Simulation summary

Sr₄Pd₅ZnP₆ (Immm) by r2SCAN → electric field gradient V_zz at Zn 3.69 ×10²¹ V/m², η_Q(Zn) 0.01, magnitude of e²qQ/h at the Zn site 10.9 MHz, highest nuclear quadrupole resonance frequency of zinc 3.26 MHz
La₂Co₂Al (C2/c) by r2SCAN → electric field gradient V_zz at La -12.4 ×10²¹ V/m², η_Q(La) 0.89, magnitude of e²qQ/h at the La site 61.9 MHz, highest nuclear quadrupole resonance frequency of lanthanum 12.1 MHz, electric field gradient V_zz at Co 0.79 ×10²¹ V/m², η_Q(Co) 0.74
Ti₆C₄P (Cmcm) by r2SCAN → electric field gradient V_zz at P -2.38 ×10²¹ V/m², η_Q(P) 0.83
panichiite (ammonium hexachlorostannate) by r2SCAN+rVV10 → electric field gradient V_zz at Cl 15.5 ×10²¹ V/m², η_Q(Cl) 0.00, magnitude of e²qQ/h at the Cl site 30.7 MHz, highest nuclear quadrupole resonance frequency of chlorine 15.4 MHz